Computed values

When AlB₃N₂P₂ (Pmm2, No. 25) is calculated with GFN1-xTB (tight binding), the unit cell volume is 115.4 Å³ and the number of formula units Z is 1.

When rock-salt PbTe is calculated with LAK, the cell volume V (8 atoms) is 302.3 Å³.

We ran SOGGA on Ga₅AlP₄Sb₂ (Cm, No. 8) and found that its conventional cell volume (Z = 2) is 542.2 Å³.

We ran DFT-PBEsol on Ta₃CN₂ (Amm2, No. 38) and found that its unit cell volume (12 atoms) is 137.8 Å³.

When NbPt3 (Pmmn) is calculated with r²SCAN+rVV10, the cell volume V (Z = 2) is 123.9 Å³ and the volume per atom is 15.49 Å³.

We ran DFT-r2SCAN on RbAgO₂ (Cmcm, No. 63) and found that its cell volume V is 339.2 Å³ and its number of atoms in the cell is 16.

We ran DFT-r2SCAN on V₅Ir (Cmmm, No. 65) and found that its unit cell volume is 158.9 Å³ and its number of formula units Z is 2.

When NaClO₄·2H₂O (P-1, No. 2) is calculated with r²SCAN+rVV10, the cell volume V (Z = 2) is 256.1 Å³ and the volume per atom is 10.67 Å³.

When HgPd(CN)₂ (Imm2, No. 44) is calculated with DFT (LDA), the unit cell volume is 195.5 Å³ and the number of atoms in the cell is 12.

When LaWSb3 (Pbcm) is calculated with SevenNet-l3i5 (machine-learned potential), the conventional cell volume (20 atoms) is 524.1 Å³ and the volume per atom is 26.21 Å³.

We ran PET-OMat-S (machine-learned potential) on Si₂CGe (P3m1, No. 156) and found that its conventional cell volume (Z = 2) is 122.8 Å³ and its volume per atom is 15.35 Å³.

When Ca₂Zn₁₇ (R-3m, No. 166) is calculated with DFT-r2SCAN, the unit cell volume (hexagonal axes, 57 atoms) is 898.9 Å³.

We ran DFT-PBEsol on SrRuIrS₆ (P312, No. 149) and found that its cell volume V (9 atoms) is 173.0 Å³ and its volume per atom is 19.22 Å³.

When RbKRuF6 (P312) is calculated with DFT-r2SCAN, the unit-cell volume (9 atoms) is 181.1 Å³.

We ran MACE-MPA-0 (machine-learned potential) on Sc₄AsSb₂Bi (P2/m, No. 10) and found that its volume of the conventional unit cell is 197.9 Å³ and its number of atoms in the cell is 8.

We ran rMS-RPBEl on Bi₄O₄TeSe (Cmmm, No. 65) and found that its volume of the unit cell (20 atoms) is 395.4 Å³.

When VO₂Cl (Ima2, No. 46) is calculated with r²SCAN+U, the unit cell volume (Z = 4) is 248.5 Å³.

We ran DFT-r2SCAN on CeZr2GeO8 (I-42m) and found that its unit cell volume is 282.7 Å³, its number of formula units Z is 2 and its volume per atom is 11.78 Å³.

When ScHfN (P-6m2) is calculated with DFT-r2SCAN, the conventional cell volume is 92.68 Å³ and the number of formula units Z is 2.

We ran DFT-r2SCAN on InHfSbS₅ (P2₁/m, No. 11) and found that its cell volume is 1581 Å³ and its number of atoms in the cell is 64.

We ran DFT-r2SCAN on Mn₄AsP₃ (P-6m2, No. 187) and found that its unit cell volume is 124.3 Å³ and its number of atoms in the cell is 8.

When TiMoMnRu3Ga2 (Cmme) is calculated with DFT-r2SCAN, the cell volume V is 447.7 Å³ and the number of atoms in the cell is 32.

We ran EAM (force field) on AlMo₅ (Cmmm, No. 65) and found that its cell volume (Z = 2) is 191.5 Å³.

We ran DFT-r2SCAN on Cu₂C (P-3m1, No. 164) and found that its volume of the conventional unit cell is 742.6 Å³ and its number of formula units Z is 26.